Calculations on tetragonal La₂MgSb₄ (P4̄m2) with r2SCAN+rVV10 yield a distance to the convex hull of 30 meV atom⁻¹, an atomisation energy per atom of 4.05 eV/atom, a density of states at the Fermi level of 0.22 per eV per atom, an unenhanced Sommerfeld coefficient γ of 3.64 mJ/(mol K²), a calculated density of 6.13 g/cm³ and a ΔHf (incl. SOC) of -0.993 eV/atom.

Calculations on monoclinic La₄NiZn (P2₁/m) with r2SCAN yield a distance to the convex hull of 56 meV atom⁻¹, an atomisation energy per atom of 3.81 eV/atom, a density of states at the Fermi level of 1.00 per eV per atom, an unenhanced Sommerfeld coefficient γ of 14.16 mJ/(mol K²) and a calculated density of 6.27 g/cm³.

Calculations on tetragonal ScMnCoB₂ (I4̄m2) with r2SCAN yield a distance to the convex hull of 91 meV atom⁻¹, an atomisation energy per atom of 5.40 eV/atom, a density of states at the Fermi level of 0.42 per eV per atom, an unenhanced Sommerfeld coefficient γ of 5.00 mJ/(mol K²) and a calculated density of 5.68 g/cm³.

With r2SCAN, we obtain for Pd6ZnIn3 (P21/m) a distance to the convex hull of 46 meV atom⁻¹, an atomisation energy per atom of 3.86 eV/atom, a density of states at the Fermi level of 0.33 per eV per atom, an unenhanced Sommerfeld coefficient γ of 7.8 mJ/(mol K²) and a calculated density of 10.74 g/cm³.

With r2SCAN, we obtain for monoclinic Au₅Ge (C2) a distance to the convex hull of 86 meV atom⁻¹, an atomisation energy per atom of 3.41 eV/atom, a density of states at the Fermi level of 0.27 per eV per atom, an unenhanced Sommerfeld coefficient γ of 3.90 mJ/(mol K²), a calculated density of 16.6 g/cm³ and a ΔHf (incl. SOC) of 0.086 eV/atom.

Calculations on orthorhombic Sr₃Sn₂Ge₂ (Immm) with r2SCAN yield a distance to the convex hull of 73 meV atom⁻¹, an atomisation energy per atom of 3.44 eV/atom, a density of states at the Fermi level of 0.42 per eV per atom, an unenhanced Sommerfeld coefficient γ of 7.00 mJ/(mol K²), a calculated density of 4.97 g/cm³ and a ΔHf (incl. SOC) of -0.628 eV/atom.

With r2SCAN, we obtain for orthorhombic Pt₃Sn₂ (Cmcm) a distance to the convex hull of 24 meV atom⁻¹, an atomisation energy per atom of 5.21 eV/atom, a density of states at the Fermi level of 0.35 per eV per atom, an unenhanced Sommerfeld coefficient γ of 4.15 mJ/(mol K²), a calculated density of 14.46 g/cm³ and a ΔHf (incl. SOC) of -0.450 eV/atom.

With r2SCAN, we obtain for orthorhombic YMgInGa (Pmmm) a distance to the convex hull of 58 meV atom⁻¹, an atomisation energy per atom of 3.26 eV/atom, a density of states at the Fermi level of 0.29 per eV per atom, an unenhanced Sommerfeld coefficient γ of 2.72 mJ/(mol K²) and a calculated density of 5.59 g/cm³.

Calculations on cubic ScTiCoIr (F4̄3m) with r2SCAN yield a distance to the convex hull of 32 meV atom⁻¹, an atomisation energy per atom of 5.87 eV/atom, a density of states at the Fermi level of 0.35 per eV per atom, an unenhanced Sommerfeld coefficient γ of 3.28 mJ/(mol K²), a calculated density of 9.40 g/cm³ and a ΔHf (incl. SOC) of -0.731 eV/atom.

Calculations on orthorhombic BaPd₃Bi (Imma) with r2SCAN+rVV10 yield a distance to the convex hull of 61 meV atom⁻¹, an atomisation energy per atom of 4.13 eV/atom, a density of states at the Fermi level of 0.50 per eV per atom, an unenhanced Sommerfeld coefficient γ of 5.85 mJ/(mol K²), a calculated density of 9.02 g/cm³ and a ΔHf (incl. SOC) of -0.486 eV/atom.

Calculations on tetragonal CaFe₂P₂ (I4/mmm) with r2SCAN yield a distance to the convex hull of 0.0 meV atom⁻¹, an atomisation energy per atom of 4.39 eV/atom, a density of states at the Fermi level of 0.11 per eV per atom, an unenhanced Sommerfeld coefficient γ of 1.35 mJ/(mol K²) and a calculated density of 4.42 g/cm³.

With r2SCAN+rVV10, we obtain for triclinic AuIBr (P1̄) a distance to the convex hull of 30 meV atom⁻¹, an atomisation energy per atom of 2.33 eV/atom, a density of states at the Fermi level of 0.50 per eV per atom, an unenhanced Sommerfeld coefficient γ of 3.54 mJ/(mol K²), a calculated density of 7.11 g/cm³ and a ΔHf (incl. SOC) of -0.062 eV/atom.

With r2SCAN, we obtain for orthorhombic Zr₆ZnGa₅ (Immm) a distance to the convex hull of 125 meV atom⁻¹, an atomisation energy per atom of 4.68 eV/atom, a density of states at the Fermi level of 0.65 per eV per atom, an unenhanced Sommerfeld coefficient γ of 18.4 mJ/(mol K²) and a calculated density of 7.16 g/cm³.

Calculations on Ba3Pd8Au (R3m) with r2SCAN yield a distance to the convex hull of 83 meV atom⁻¹, an atomisation energy per atom of 4.00 eV/atom, a density of states at the Fermi level of 0.62 per eV per atom, an unenhanced Sommerfeld coefficient γ of 17.5 mJ/(mol K²), a calculated density of 9.82 g/cm³ and a ΔHf (incl. SOC) of -0.466 eV/atom.

Calculations on orthorhombic V₅Fe (Cmmm) with r2SCAN yield a distance to the convex hull of 9 meV atom⁻¹, an atomisation energy per atom of 4.72 eV/atom, a density of states at the Fermi level of 0.90 per eV per atom, an unenhanced Sommerfeld coefficient γ of 12.72 mJ/(mol K²) and a calculated density of 6.80 g/cm³.

With r2SCAN, we obtain for rhombohedral Sc₄RhCu₂In (R3̄m) a distance to the convex hull of 32 meV atom⁻¹, an atomisation energy per atom of 4.49 eV/atom, a density of states at the Fermi level of 0.60 per eV per atom, an unenhanced Sommerfeld coefficient γ of 11.36 mJ/(mol K²) and a calculated density of 5.96 g/cm³.

Calculations on cubic ScMgIr₂ (Fm3̄m) with r2SCAN yield a distance to the convex hull of 10 meV atom⁻¹, an atomisation energy per atom of 5.76 eV/atom, a density of states at the Fermi level of 0.40 per eV per atom, an unenhanced Sommerfeld coefficient γ of 3.76 mJ/(mol K²), a calculated density of 12.03 g/cm³ and a ΔHf (incl. SOC) of -0.739 eV/atom.

With r2SCAN, we obtain for cubic Ni₃Sb (Pm3̄m) a distance to the convex hull of 40 meV atom⁻¹, an atomisation energy per atom of 4.21 eV/atom, a density of states at the Fermi level of 0.83 per eV per atom, an unenhanced Sommerfeld coefficient γ of 7.84 mJ/(mol K²), a calculated density of 9.82 g/cm³ and a ΔHf (incl. SOC) of -0.085 eV/atom. As measured, Ni3Sb (δ, Pmmn) has a formation enthalpy of -75.3 kJ/mol.

Calculations on Pd5GeAs (P4/mmm) with r2SCAN yield a distance to the convex hull of 57 meV atom⁻¹, an atomisation energy per atom of 4.27 eV/atom, a density of states at the Fermi level of 0.41 per eV per atom, an unenhanced Sommerfeld coefficient γ of 6.86 mJ/(mol K²) and a calculated density of 10.38 g/cm³.

With r2SCAN, we obtain for hexagonal Sc₁₀Sn₃As₃ (P6̄2m) a distance to the convex hull of 48 meV atom⁻¹, an atomisation energy per atom of 4.62 eV/atom, a density of states at the Fermi level of 0.63 per eV per atom, an unenhanced Sommerfeld coefficient γ of 24.0 mJ/(mol K²), a calculated density of 4.99 g/cm³ and a ΔHf (incl. SOC) of -0.951 eV/atom.

With r2SCAN, we obtain for hexagonal HfTiSn (P6̄2m) a distance to the convex hull of 43 meV atom⁻¹, an atomisation energy per atom of 5.16 eV/atom, a density of states at the Fermi level of 0.52 per eV per atom, an unenhanced Sommerfeld coefficient γ of 3.69 mJ/(mol K²), a calculated density of 9.36 g/cm³ and a ΔHf (incl. SOC) of -0.390 eV/atom.

Calculations on Ba3YIr2O9 (P63/mmc) with r2SCAN yield a distance to the convex hull of 0.0 meV atom⁻¹, an atomisation energy per atom of 5.71 eV/atom, a density of states at the Fermi level of 0.29 per eV per atom, an unenhanced Sommerfeld coefficient γ of 10.1 mJ/(mol K²), a calculated density of 7.84 g/cm³ and a ΔHf (incl. SOC) of -2.384 eV/atom.

With r2SCAN, we obtain for tetragonal LaYMg₂ (P4/mmm) a distance to the convex hull of 11 meV atom⁻¹, an atomisation energy per atom of 2.98 eV/atom, a density of states at the Fermi level of 1.13 per eV per atom, an unenhanced Sommerfeld coefficient γ of 10.68 mJ/(mol K²) and a calculated density of 3.88 g/cm³.

Calculations on tetragonal Fe₃Pt (I4/mmm) with r2SCAN yield a distance to the convex hull of 49 meV atom⁻¹, an atomisation energy per atom of 5.08 eV/atom, a density of states at the Fermi level of 0.51 per eV per atom, an unenhanced Sommerfeld coefficient γ of 4.84 mJ/(mol K²), a calculated density of 11.47 g/cm³ and a ΔHf (incl. SOC) of -0.155 eV/atom.